Simulation summary

Formula; Space group; Functional; Volume of the unit cell [Å³]; Number of formula units Z
triclinic MgCd2ZnTe2Se2; P1; MACE-MPA-0 (machine-learned potential); 246.2; 1